DFT results

[r²SCAN] PdCu9Au2 [P4/mmm]: mean interband ε″ (800–2500 nm) = 50
[r2SCAN and r2SCAN+rVV10] C6H15BrN3NaO3 [P31c] (remark: signs depend on the cell's orientation): linear electrooptic coefficient r51 (ionic term) = -0.30 pm/V, linear electrooptic coefficient r11 (ionic term) = 0.01 pm/V, linear electrooptic coefficient r33 (ionic term) = -0.52 pm/V, linear electrooptic coefficient r13 (ionic term) = -0.18 pm/V
[PET-OMAD-S (machine-learned potential)] Ge3SSe2 [C2/c]: lowest optical phonon frequency at Γ (imaginary shown as negative) = -93.70 cm^-1
[r²SCAN] FeNiPd6 [P4/mmm]: mean interband ε″ (800–2500 nm) = 50